DFT results

Formula	Symmetry	Theory	Unit cell volume (4 atoms) [Å³]
Sn	I41/amd	PBEsol	141.7